## AgInSnTe4 in I-4
r2SCAN+rVV10 results
mean electron mass: 0.38 m_e